Calculated properties

DFT (LDA) run on cubic perovskite CaNiH3 finished: unit cell volume = 40.80 Å³, number of atoms in the cell = 5
r²SCAN+rVV10 run on orthorhombic Ba2GeTe2Se2 [Pnma] finished: unit-cell volume = 957.3 Å³, number of atoms in the cell = 28
DFT-r2SCAN run on rhombohedral Pt4Au [R-3m] finished: unit cell volume (hexagonal axes, Z = 3) = 235.5 Å³
DFT (LDA) run on W2IrRh [P4/mmm] finished: unit cell volume (Z = 1) = 57.51 Å³, volume per atom = 14.38 Å³
r²SCAN+rVV10 run on monoclinic ScAlNb2Te6 [Cm] finished: unit-cell volume (80 atoms) = 2282 Å³
DFT-r2SCAN run on orthorhombic Cs2HgSiSe4 [Fddd] finished: unit-cell volume = 2336 Å³, number of atoms in the cell = 64, volume per atom = 36.50 Å³
vdW-DF-C09 run on triclinic MoOI2Cl2 [P1] finished: unit cell volume = 150.5 Å³, number of atoms in the cell = 6
r²SCAN+D4 run on Sc2CHF [P3m1] finished: unit cell volume (5 atoms) = 56.90 Å³
PET-OMat-S (machine-learned potential) run on Sr2Ni4Mg5Zn [Cmmm] finished: volume of the conventional unit cell = 481.5 Å³, number of formula units Z = 2, volume per atom = 20.06 Å³
DFT-r2SCAN run on ScZr5 [P-62m] finished: unit cell volume = 141.4 Å³, number of atoms in the cell = 6
DFT (LDA) run on trigonal NiSe2 (nickel diselenide) [P-3m1] finished: cell volume (Z = 1) = 50.26 Å³
DFT-r2SCAN run on rhombohedral Mg2HgO3 [R-3m] finished: cell volume V (hexagonal axes, 18 atoms) = 212.1 Å³, volume per atom = 11.78 Å³
DFT-PBEsol run on tetragonal Sc3V7C8 [I4/m] finished: volume of the unit cell (Z = 8) = 1535 Å³
r²SCAN+D3(BJ)-ATM+SOC run on trigonal YSc3In2N6 [P3m1] finished: cell volume V = 146.8 Å³, number of formula units Z = 1
HISS run on Mn4Pd3Cu [P4/mmm] (remark: not the ground state) finished: volume of the conventional unit cell = 124.4 Å³, number of formula units Z = 1, volume per atom = 15.54 Å³
DFT-r2SCAN run on monoclinic Y5TiN6 [C2/m] finished: unit cell volume = 327.2 Å³, number of atoms in the cell = 24
DFT-r2SCAN run on tetragonal LaScRh [P4/nmm] finished: volume of the conventional unit cell (6 atoms) = 143.5 Å³
vdW-DF-cx run on Sr2Ir3Rh [R-3m] finished: cell volume V (hexagonal axes, Z = 3) = 336.8 Å³, volume per atom = 18.71 Å³
DFT-PBEsol run on cubic Si3Ge5 [P-43m] finished: volume of the unit cell = 172.9 Å³, number of atoms in the cell = 8, volume per atom = 21.62 Å³
DFT-PBEsol run on rocksalt thallous chloride finished: conventional cell volume (Z = 4) = 253.6 Å³
r²SCAN+rVV10 run on tetragonal CaNi4AsP2 [P4/mmm] finished: cell volume = 109.2 Å³, number of atoms in the cell = 8
DFT-r2SCAN run on tetragonal SrMg2Sn [P4/nmm] finished: conventional cell volume = 238.5 Å³, number of formula units Z = 2
PBE+D3 run on monoclinic RbK5Cl6 [C2/m] finished: volume of the conventional unit cell = 808.7 Å³, number of formula units Z = 2
DFT (LDA) run on orthorhombic BaCaIrAgN [Imma] finished: unit cell volume (Z = 4) = 418.7 Å³